Calculated properties

melt-quenched amorphous P28.57O71.43 / r2SCAN+rVV10 (remark: a learned potential made the glass) / electronic dielectric constant: 2.35 / εs: 4.67